{"compound": "RbUO3", "space_group": "Pm-3m", "method": "Boltzmann equation in r2SCAN+U", "wave-like tunneling fraction of the lattice thermal conductivity at 300 K from the Boltzmann transport equation with r2SCAN+U [%]": 3.07, "average frequency-normalised phonon broadening at 300 K at the r2SCAN+U level [%]": 2.1}
{"compound": "double perovskite barium manganese tungstate", "method": "Boltzmann equation in r2SCAN+U", "wave-like tunneling fraction of the lattice thermal conductivity at 300 K from the Boltzmann transport equation with r2SCAN+U [%]": 7.87, "mean relative phonon linewidth at 300 K (BTE, r2SCAN+U) [%]": 2.23}
{"compound": "brannerite-type cobalt metavanadate", "method": "Boltzmann equation in r2SCAN+U", "wave-like tunneling fraction of the lattice thermal conductivity at 300 K from the Boltzmann transport equation with r2SCAN+U [%]": 9.94, "mean relative phonon linewidth at 300 K (BTE, r2SCAN+U) [%]": 3.53}